Computed values

At the r²SCAN+rVV10 level, the Ni (111)/ScB2 (10−11) (aluminium diboride structure) interface shows a separation between the metal and substrate slabs of 1.69 Å.
At the r²SCAN+rVV10 level, Pd(111) on PbF2(111) (fluorite structure) shows a separation between the metal and substrate slabs of 2.29 Å.
According to r²SCAN+rVV10, V(110) on K-ended KMgF3(001) (cubic perovskite structure) has a separation between the metal and substrate slabs of 2.57 Å.
According to r²SCAN+rVV10, the K (110)/ZnF2 (110) (rutile structure) interface has a separation between the metal and substrate slabs of 1.59 Å.
At the r²SCAN+rVV10 level, the Au (111)/TiO2 (101) (rutile structure) interface shows a separation between the metal and substrate slabs of 2.36 Å.
According to r²SCAN+rVV10, Ru(0001) on GaN(10−10) (wurtzite structure) has a separation between the metal and substrate slabs of 2.01 Å.
At the r²SCAN+rVV10 level, the Ag (111)/TiO2 (101) (rutile structure) interface shows a separation between the metal and substrate slabs of 2.17 Å.
At the r²SCAN+rVV10 level, CuPd(110) on YF3(001) (β-YF3 structure) shows a separation between the metal and substrate slabs of 2.16 Å.